We ran r2SCAN with HSE06 band edges on an Al-on-Ca antisite defect in CaAl$_2$O$_4$ (monocalcium aluminate) (P2$_1$/m, monoclinic) and found that its unpaired electrons (charge +1) is 0.00, its unpaired electrons (charge 0) is 1, its unpaired electrons (charge -1) is 0.00 and its unpaired electrons (charge -2) is 1. When a C-on-N substitution in Zr$_2$ON$_2$ (P1, triclinic) (position 1a, x/a = 0.98, y/b = 1.0, z/c = 0.74) is calculated with r2SCAN with HSE06 band edges, the unpaired electrons (charge +2) is 1, the unpaired electrons (charge +1) is 0.00 and the unpaired electrons (charge -1) is 0.00. When S on P's site in CaIn2P2 (P63/mmc) is calculated with r2SCAN with HSE06 band edges, the unpaired electrons (charge +1) is 0.00, the unpaired electrons (charge 0) is 1 and the unpaired electrons (charge -1) is 0.00. We ran r2SCAN+rVV10 with HSE06 band edges on the P vacancy in orthorhombic silicon phosphide (position 4a, x/a = 0, y/b = 0.11, z/c = 0.35) and found that its unpaired electrons (charge +1) is 0.00, its unpaired electrons (charge 0) is 1 and its unpaired electrons (charge -1) is 0.00. When O vacancy in MgAl2O4 (Cmcm) (site 8f at 0 0.27 0.61) is calculated with r2SCAN with HSE06 band edges (remark: further charges may be stable), the unpaired electrons (charge +2) is 0.00, the unpaired electrons (charge +1) is 1 and the unpaired electrons (charge 0) is 0.00. When the H interstitial in K$_4$SnO$_4$ (potassium orthostannate) (P$\bar{1}$, triclinic) is calculated with r2SCAN with HSE06 band edges (remark: further charges may be stable), the unpaired electrons (charge +1) is 0.00 and the unpaired electrons (charge 0) is 1. When an In-on-As antisite defect in Ca$_3$In$_2$As$_4$ (Pnnm, orthorhombic) (4g (0.23, 0.83, 0)) is calculated with r2SCAN+rVV10 with HSE06 band edges, the unpaired electrons (charge 0) is 0.00 and the unpaired electrons (charge -1) is 1. We ran r2SCAN with HSE06 band edges on a W-on-Ta substitution in Li$_8$TaNb$_7$O$_{24}$ (R3, rhombohedral) (remark: further charges may be stable) and found that its unpaired electrons (charge +1) is 0.00, its unpaired electrons (charge 0) is 1 and its unpaired electrons (charge -1) is 2. We ran r2SCAN with HSE06 band edges on a Sn-on-Sb substitution in lapieite (CuNiSbS$_3$) and found that its unpaired electrons (charge 0) is 1 and its unpaired electrons (charge -1) is 0.00. When a Nb-on-Ti substitution in TiSi$_2$O$_6$ (C2/c, monoclinic) is calculated with r2SCAN with HSE06 band edges, the unpaired electrons (charge +1) is 0.00 and the unpaired electrons (charge 0) is 1. When interstitial As in LaAsO4 (I41/a) is calculated with r2SCAN with HSE06 band edges, the unpaired electrons (charge +5) is 0.00, the unpaired electrons (charge +4) is 1, the unpaired electrons (charge +3) is 0.00, the unpaired electrons (charge +1) is 0.00, the unpaired electrons (charge -1) is 0.00 and the unpaired electrons (charge -3) is 0.00. We ran r2SCAN with HSE06 band edges on a Hf self-interstitial in Hf$_3$GeO$_8$ (P$\bar{4}$3m, cubic) and found that its unpaired electrons (charge +4) is 0.00, its unpaired electrons (charge +3) is 1, its unpaired electrons (charge +2) is 0.00, its unpaired electrons (charge 0) is 0.00, its unpaired electrons (charge -2) is 0.00 and its unpaired electrons (charge -3) is 1. When an O self-interstitial in BaIn$_2$O$_4$ (P2$_1$/m, monoclinic) is calculated with r2SCAN with HSE06 band edges, the unpaired electrons (charge +2) is 0.00, the unpaired electrons (charge +1) is 1, the unpaired electrons (charge 0) is 0.00, the unpaired electrons (charge -1) is 1 and the unpaired electrons (charge -2) is 0.00. We ran r2SCAN with HSE06 band edges on a Mg-on-vanadium antisite defect in CuMgVO$_4$ (Cmcm, orthorhombic) (remark: further charges may be stable) and found that its unpaired electrons (charge 0) is 1, its unpaired electrons (charge -1) is 2, its unpaired electrons (charge -2) is 1 and its unpaired electrons (charge -3) is 0.00. When the In vacancy in Ag$_2$InAlO$_4$ (P$\bar{3}$m1, trigonal) is calculated with r2SCAN with HSE06 band edges (remark: further charges may be stable), the unpaired electrons (charge +1) is 0.00, the unpaired electrons (charge -1) is 0.00, the unpaired electrons (charge -2) is 1 and the unpaired electrons (charge -3) is 0.00. We ran r2SCAN+rVV10 with HSE06 band edges on the Sc vacancy in Rb$_2$TbScTe$_4$ (P2/m, monoclinic) (remark: further charges may be stable) and found that its unpaired electrons (charge +1) is 0.00, its unpaired electrons (charge -2) is 1 and its unpaired electrons (charge -3) is 0.00. When a Si-on-Al substitution in AgZn$_2$AlS$_4$ (I$\bar{4}$2m, tetragonal) is calculated with r2SCAN with HSE06 band edges, the unpaired electrons (charge +1) is 0.00, the unpaired electrons (charge 0) is 1 and the unpaired electrons (charge -1) is 0.00. When the O vacancy in alumotantite (aluminium tantalate) (Wyckoff 8d, x = 0.23, y = 0.19, z = 0.08) is calculated with r2SCAN with HSE06 band edges (remark: further charges may be stable), the unpaired electrons (charge +2) is 0.00, the unpaired electrons (charge +1) is 1 and the unpaired electrons (charge 0) is 0.00. When the Sr vacancy in SrTiO$_3$ (STO) (P4mm, tetragonal) is calculated with r2SCAN with HSE06 band edges (remark: By its imaginary polar vibration the perfect crystal would distort at 0 K, and these numbers are for the undistorted form), the unpaired electrons (charge +2) is 0.00, the unpaired electrons (charge +1) is 1, the unpaired electrons (charge 0) is 0.00 and the unpaired electrons (charge -2) is 0.00. We ran r2SCAN with HSE06 band edges on a Sc-on-As antisite defect in zircon-type scandium arsenate and found that its unpaired electrons (charge +3) is 1, its unpaired electrons (charge +1) is 1, its unpaired electrons (charge 0) is 0.00 and its unpaired electrons (charge -2) is 0.00. We ran r2SCAN with HSE06 band edges on the N vacancy in K$_2$Sn(NH$_2$)$_6$ (R$\bar{3}$, rhombohedral) (remark: further charges may be stable) and found that its unpaired electrons (charge +1) is 0.00 and its unpaired electrons (charge 0) is 1. We ran r2SCAN with HSE06 band edges on a Si-on-vanadium substitution in Ca$_2$BiVO$_6$ (Cmc2$_1$, orthorhombic) (remark: further charges may be stable) and found that its unpaired electrons (charge 0) is 1 and its unpaired electrons (charge -1) is 0.00. When a C-on-N substitution in cubic indium(III) nitride is calculated with r2SCAN with HSE06 band edges (remark: further charges may be stable), the unpaired electrons (charge 0) is 1. We ran r2SCAN with HSE06 band edges on a Mg-on-Ge antisite defect in MgGeN$_2$ (magnesium germanium nitride) (Cm, monoclinic) (position 2a, x/a = 0.75, y/b = 0, z/c = 0.27) (remark: further charges may be stable) and found that its unpaired electrons (charge -1) is 1 and its unpaired electrons (charge -2) is 0.00. We ran r2SCAN with HSE06 band edges on a Ga self-interstitial in orthorhombic silver thiogallate (remark: further charges may be stable) and found that its unpaired electrons (charge +3) is 0.00, its unpaired electrons (charge +2) is 1 and its unpaired electrons (charge +1) is 0.00. When a P-on-Si substitution in Tb$_3$CuSiSe$_7$ (P6$_3$, hexagonal) is calculated with r2SCAN with HSE06 band edges, the unpaired electrons (charge +1) is 0.00, the unpaired electrons (charge 0) is 1 and the unpaired electrons (charge -1) is 0.00. When an O self-interstitial in ordered In$_{1.75}$Ga$_{0.25}$O$_3$ (C2/c, monoclinic) is calculated with r2SCAN with HSE06 band edges (remark: further charges may be stable), the unpaired electrons (charge +2) is 0.00, the unpaired electrons (charge +1) is 1, the unpaired electrons (charge 0) is 0.00 and the unpaired electrons (charge -2) is 0.00. We ran r2SCAN with HSE06 band edges on a Mo-on-Sb substitution in LiSbF$_6$ (lithium hexafluoroantimonate(V)) (R$\bar{3}$, rhombohedral) and found that its unpaired electrons (charge +1) is 0.00, its unpaired electrons (charge 0) is 1 and its unpaired electrons (charge -1) is 2. We ran r2SCAN with HSE06 band edges on a Ni-on-Mo substitution in Al$_2$MoO$_6$ (P4$_2$/mnm, tetragonal) (remark: further charges may be stable) and found that its unpaired electrons (charge 0) is 2, its unpaired electrons (charge -1) is 1 and its unpaired electrons (charge -2) is 0.00. We ran r2SCAN with HSE06 band edges on the Rb vacancy in RbBaScSi$_3$O$_9$ (P2$_1$/c, monoclinic) (remark: further charges may be stable) and found that its unpaired electrons (charge 0) is 1 and its unpaired electrons (charge -1) is 0.00. We ran r2SCAN with HSE06 band edges on a Mg self-interstitial in Mg$_4$Nb$_2$O$_9$ (P$\bar{3}$c1, trigonal) (remark: further charges may be stable) and found that its unpaired electrons (charge +2) is 0.00, its unpaired electrons (charge +1) is 1 and its unpaired electrons (charge 0) is 2. When S on O's site in Pd(IO3)2 (Pbca) (site 8c at 0.12 0.68 0.61) is calculated with r2SCAN+rVV10 with HSE06 band edges, the unpaired electrons (charge +1) is 1 and the unpaired electrons (charge 0) is 0.00.